Simulation summary

tetragonal TaIr3Ga2 [P4/mmm] | r2SCAN | K0 269 GPa
ScNi6In6 [Immm] | r2SCAN | K0 124 GPa
orthorhombic Ca2NiPd2 [Immm] | r2SCAN | K0 78 GPa
rhombohedral BaSr2MnPHF4 [R3m] | r2SCAN | K0 60 GPa
orthorhombic ordered Mg0.5Zn0.5La2N2 [Cmmm] | HSE06 | K0 100 GPa
cubic MnCoNiAl [F-43m] | HSE06 | K0 135 GPa
In2WO6 [P212121] | r2SCAN | K0 166 GPa
TaNi5 [P2/m] | EAM (force field) | K0 204 GPa
tetragonal Ti4MoIr3 [I4/mmm] | r2SCAN | K0 231 GPa
tetragonal ordered Ca2Mg0.5Zn2.5 [P4/mmm] | r2SCAN | K0 39 GPa
Cd4HgTe5 [R3m] | PBEsol | K0 41 GPa
MgGaPO [Pca21] | MACE-MPA-0 (machine-learned potential) | K0 81 GPa
tetragonal CrGe2 [I4/mmm] | PBEsol | K0 163 GPa
tetragonal ordered GeS0.5Se0.5 [P4/mmm] | PBEsol | K0 70 GPa
cubic V6GeSb [Pm-3] | r2SCAN | K0 192 GPa
rhombohedral LaNiCu2 [R3m] | r2SCAN | K0 89 GPa
Ca2MgRu2 [Immm] | HSE06 | K0 75 GPa
trigonal SmCrTeO6 [P-31c] | r2SCAN+U | K0 158 GPa
tetragonal Mg3TiPd12 [P4/mmm] | r2SCAN | K0 152 GPa
monoclinic CuTiTaO5 [C2/m] | r2SCAN | K0 106 GPa
trigonal Li2BaTe2 [P-3m1] | PET-OMat-S+D3(BJ) (machine-learned potential) | K0 30 GPa
tetragonal DyCr2Ge2 [I4/mmm] | r2SCAN | K0 95 GPa
alpha-ZrCr2 | OFR2 | K0 195 GPa; vs lab value: bulk modulus 162 GPa (C15)
tetragonal NdRu2Si2 [I4/mmm] | r2SCAN | K0 142 GPa